First-principles data

Compound  Space group  Method  Remark  Result
La1 Mg2 Zn2  #69  r²SCAN  -  cell volume V (20 atoms) 459.5 Å³; volume per atom 22.98 Å³
K1 Mg4 Sb3  #123  PBEsol+D3(BJ)  -  unit cell volume 221.6 Å³; number of atoms in the cell 8; volume per atom 27.70 Å³
Co2 Fe1 Mn1 P2  #31  PBEsol  -  volume of the unit cell 127.9 Å³; number of formula units Z 2; volume per atom 10.66 Å³
Br4 Cs1 Li2 Rb1  #44  PBEsol  -  unit-cell volume 509.9 Å³; number of formula units Z 2; volume per atom 31.87 Å³
Ga2 S1 Te2  #44  HSE06  -  volume of the conventional unit cell (10 atoms) 295.3 Å³
CrAu5  Cmmm  PBEsol  -  unit cell volume (12 atoms) 199.4 Å³; volume per atom 16.61 Å³
Al6 Cu1 Pt3 Rh2  #65  PET-OMat-S (machine-learned potential)  -  unit-cell volume 338.6 Å³; number of formula units Z 2
Hg1 Li2 Mg1 N2  #160  LDA  -  cell volume V (hexagonal axes) 202.8 Å³; number of formula units Z 3; volume per atom 11.27 Å³
Cu4 Nb1 V1  #12  PET-OMat-S (machine-learned potential)  -  volume of the conventional unit cell (Z = 2) 158.1 Å³
Au1 Na3 O1  #221  BLYP+D3(BJ)  -  unit cell volume (Z = 1) 87.29 Å³
Ba1 F5 In1  #14  r²SCAN  -  cell volume 908.9 Å³; number of formula units Z 8
Mg2 N9 Zr6  #5  r²SCAN  -  unit cell volume (Z = 2) 419.6 Å³; volume per atom 12.34 Å³
lutetium hexaboride (LuB6)  #221  r²SCAN+rVV10  -  unit cell volume 67.09 Å³; number of formula units Z 1
Au3 Li1  #221  PBEsol  -  cell volume (4 atoms) 63.21 Å³; volume per atom 15.80 Å³
Ga1 O6 Re2  #162  r²SCAN  -  cell volume (Z = 1) 91.89 Å³
Hf1 S6 Zr2  #164  LDA  -  unit-cell volume 160.7 Å³; number of formula units Z 1; volume per atom 17.86 Å³
α-titanium  -  r²SCAN  -  cell volume (2 atoms) 34.61 Å³; volume per atom 17.31 Å³
zinc-blende cadmium telluride  -  PBE  -  unit cell volume 290.1 Å³; number of atoms in the cell 8; volume per atom 36.26 Å³
monoclinic HfO2  P21/c  SevenNet-l3i5 (machine-learned potential)  -  unit cell volume (12 atoms) 140.3 Å³
ordered InO3Br0.5Cl0.5  #160  PBEsol  -  unit cell volume (hexagonal axes, 30 atoms) 522.2 Å³
Rh1 S6 Sn2 Tl1  #63  r²SCAN+rVV10  -  volume of the unit cell 1026 Å³; number of atoms in the cell 40; volume per atom 25.66 Å³
Fe6Al2PN  C2/m  HSE06  doubtful  unit cell volume 257.9 Å³; number of atoms in the cell 20
AlInC3N6  R3c  MACE-MPA-0 (machine-learned potential)  -  unit cell volume (hexagonal axes) 831.2 Å³; number of formula units Z 6; volume per atom 12.59 Å³
Al1 Mg1 Ni2  #123  mBEEF  -  cell volume (Z = 1) 50.42 Å³
ordered Al0.5Ga0.5F3  #148  PBEsol  -  conventional cell volume (hexagonal axes) 272.0 Å³; number of atoms in the cell 24
Cd1 S2 Zn1  #160  MACE-MPA-0 (machine-learned potential)  -  unit cell volume (hexagonal axes) 277.6 Å³; number of formula units Z 3; volume per atom 23.13 Å³
In5Ga2AlN8  P3m1  PBEsol  -  conventional cell volume 219.9 Å³; number of atoms in the cell 16; volume per atom 13.75 Å³
rock-salt hafnium mononitride  #225  PBE  -  volume of the unit cell 92.46 Å³; number of formula units Z 4
K1 O2 Rh1  #166  r²SCAN  -  volume of the unit cell (hexagonal axes) 150.8 Å³; number of formula units Z 3
Y3SiC  Pm-3m  OFR2  -  volume of the conventional unit cell 108.3 Å³; number of formula units Z 1
Ca2 Ir1 O4  #139  PBEsol  -  volume of the unit cell (14 atoms) 177.3 Å³; volume per atom 12.67 Å³
LiLa2CoO6  R-3  r²SCAN+U  -  volume of the unit cell (hexagonal axes, Z = 3) 335.1 Å³